Computed values

Crystal  Symmetry  Theory  Unit cell volume [Å³]  Number of formula units Z
MgSc$_{2}$Ge$_{2}$  #127  r2SCAN+D3(BJ)-ATM  190.4  2